DFT results

r²SCAN predicts that LaAg3F12 (R-3c) has a distance to the next valence band of 0.00 eV. r2SCAN+rVV10 predicts that AgBiSeTe (P63mc, no. 186) has a distance to the next valence band of 0.00 eV.